Simulation summary

Within r²SCAN+rVV10, indium monosulfide (R3m) (at 300 K) is found to have a median speed (heat carriers along the worst direction) of 1.0 km/s and a median lifetime (heat carriers along the worst direction) of 75 ps. Within DFT-r2SCAN, the (201) surface of Rb2PdH4 (P42/mnm) (ending in H over half a plane of Rb, H and Pd, from the bulk band edges) is found to have a surface ionization energy of 4.62 eV. CaB2TeO6 (P2_1/c) was studied in DFT-r2SCAN, where its volume equals 12.4 Å³/atom. Pm-3m VRh3(111) deposited on I4/mmm MoSi2(110) was studied in r²SCAN+rVV10, where its work of separation equals 4.91 J/m², its shortest distance across equals 2.53 Å and its contact potential equals 1.11 eV. Ba2Ag5Al5 intermetallic (Pmmm) was studied in DFT-r2SCAN, where its resistivity times mean free path along worst axis equals 24.9 ×10⁻¹⁶ Ω m². The (001) surface of K3Nb(O2)4 (I-42m) was studied in DFT-r2SCAN, where its surface energy equals 0.37 J/m2. calcium gallium oxide (CaGa4O7) (C2/c) was studied in DFT-HSE06, where its calculated least direct gap equals 4.48 eV and its calculated band gap with spin-orbit coupling equals 4.48 eV. CaRh3GaSn (P-6m2) was studied in DFT-r2SCAN, where its width of hyperbolic range equals 0.00 eV and its mean interband ε2 from 800 to 2500 nm equals 31. Al on the Mg site in ordered Mg0.5Zn0.5Te (I-42d) (in the growth that favours it most) was studied in r²SCAN+rVV10 with HSE06 band edges, where its formation energy with Fermi level at valence band top (charge +1) equals -1.16 eV and its formation energy with Fermi level at valence band top (charge -1) equals 3.69 eV. Within DFT-r2SCAN, ordered Rh2As0.8P0.2 (R-3m) is found to have a bulk modulus of 216 GPa. Within r²SCAN+rVV10, La6Sb2Te3S (C2/m) is found to have a states at the Fermi level per eV per atom of its element (S 3p) of 0.030. Within DFT-HSE06, F on the O site in barium titanate (Amm2) (site 4e at 0.5 0.24 0.27) (remark: further charges may be stable; By its imaginary polar vibration the perfect crystal would distort at 0 K, and these numbers are for the undistorted form) is found to have an emission width at 300 K (hole capture at charge 0) of 0.60 eV. Within r²SCAN+rVV10, a Rh(111) coating on ZrN(001) is found to have a work of separation of 3.78 J/m², a work of adhesion (at most twice the metal's surface energy) of 3.78 J/m², a contact angle of 65.4 degrees and a spacing of 2.37 Å. Within r²SCAN + SOC, conduction electrons in bismuth tantalum oxide (BiTa7O19) (P-6c2) (remark: The electrons are so heavy that they may hop rather than move in bands, which the calculation assumes) is found to have a Seebeck coefficient at 300 K (doping 1e+18 per cm³) of -642 μV/K, a Seebeck coefficient at 300 K (doping 1e+19 per cm³) of -444 μV/K, a Seebeck coefficient at 300 K (doping 1e+20 per cm³) of -246 μV/K and a Seebeck coefficient at 300 K (doping 1e+21 per cm³) of -54 μV/K. Within HSE06 + SOC, holes in the valence band of Zn3P2S8 (P-4n2) is found to have a highest power factor over relaxation time (600 K) of 10 ×10¹⁰ W/(m K² s) and a highest power factor over relaxation time (900 K) of 14 ×10¹⁰ W/(m K² s). Within r²SCAN+rVV10 shifted to the HSE06 gap, lithium scandium indium chloride (Li2ScInCl6) (R-3) is found to have a refractive index at long wavelengths of 1.81, an electronic permittivity of 3.26, a refractive index at 589 nm of 1.86, a birefringence at long wavelengths of 0.047, a birefringence at 589 nm of 0.056 and a Abbe number of 22.